Simulation summary

Within r²SCAN, ZrNi3P3 (I4/mmm) is found to have a magnetic moment of 0.00 μB/formula unit.